At the r²SCAN level, Mg3Pd3Ga (space group R-3m, #166) shows an ε_2 at 3 eV excluding the intraband (Drude) term of 7.1 and an ε_2 at 5 eV excluding the intraband (Drude) term of 4.4.

At the GGA-PBEsol level, TiV4W (space group F-43m, #216) (remark: without LO-TO splitting) shows an ω_max(Γ) of 401 1/cm.

At the r²SCAN level, RbBiGeO4 (space group P2_1/m, #11) shows a magnitude of the Bi quadrupole coupling constant of 427 MHz, a max. NQR freq. (Bi) of 71.1 MHz, an electric field gradient V_zz at Ge of -6.98 ×10²¹ V/m², a quadrupole asymmetry parameter for germanium of 0.38, a magnitude of the Ge quadrupole coupling constant of 33.1 MHz and a max. NQR freq. (Ge) of 5.45 MHz.

At the r²SCAN level, Gd2MoO6 (space group I4_1/acd, #142) shows a one-dimensional rms displacement of Gd atoms at 0 K of 0.031 Å, a one-dimensional rms displacement of Mo atoms at 0 K of 0.038 Å and a one-dimensional rms displacement of O atoms at 0 K of 0.059 Å.

According to r²SCAN, Y3Rh7As4 (space group C2/m, #12) has an average net Bader charge per Y atom of 1.75 e, an average net Bader charge per Rh atom of -0.52 e and an average net Bader charge per As atom of -0.41 e.

At the r²SCAN level, GaTaO4 (gallium tantalate) (space group Cmmm, #65) shows a one-dimensional rms displacement of Ga atoms at 298 K of 0.065 Å, a one-dimensional rms displacement of Ta atoms at 298 K of 0.068 Å and a one-dimensional rms displacement of O atoms at 298 K of 0.070 Å.

According to r2SCAN+rVV10, a self-trapped electron in Cd3SeS2 (space group Fdd2) (remark: no self-trapped carrier was found) has an E_trap of 0.00 eV.

According to r²SCAN, RuIr6Zn (space group P4/mmm, #123) has a computed energy band gap of 0.00 eV.